Simulation summary

We ran SevenNet-l3i5 (machine-learned potential) on Pd4SnSb in P4mm, tetragonal and found that its cell volume V is 109.1 Å³ and its number of atoms in the cell is 6.

We ran MS-B86bl on CuAuSb4 in Fdd2 and found that its unit-cell volume is 1168 Å³ and its number of formula units Z is 8.

When RePt8 in I4/mmm, tetragonal is calculated with vdW-DF2, the cell volume V is 308.5 Å³ and the number of atoms in the cell is 18.

When Rh3Zn2Sb in P-3m1 is calculated with r²SCAN, the unit cell volume is 87.06 Å³ and the number of formula units Z is 1.

We ran GGA-PBE on CeTe3 in Cmcm and found that its cell volume V is 531.0 Å³ and its number of atoms in the cell is 16.

We ran r2SCAN+U on FeNbO4 in I41md and found that its cell volume is 267.8 Å³ and its number of atoms in the cell is 24.

When LiNiPO4 in Cmcm, orthorhombic is calculated with r2SCAN+U, the unit cell volume is 267.4 Å³ and the number of atoms in the cell is 28.

When BeAg2SiO4 in I-4, tetragonal is calculated with GGA-PBEsol, the volume of the unit cell is 175.8 Å³ and the number of atoms in the cell is 16.

When K2CaCd2Te4 in C2/m, monoclinic is calculated with GGA-PBEsol, the unit cell volume (Z = 2) is 605.3 Å³ and the volume per atom is 33.63 Å³.

When PbEuTe2 in P4/mmm, tetragonal is calculated with r2SCAN+rVV10, the cell volume (4 atoms) is 138.6 Å³.

We ran r²SCAN on V2GaSn in P4/mmm, tetragonal and found that its cell volume is 67.20 Å³, its number of formula units Z is 1 and its volume per atom is 16.80 Å³.

When TaMnGa4Al2 in P-4m2, tetragonal is calculated with r²SCAN, the conventional cell volume is 121.4 Å³ and the number of atoms in the cell is 8.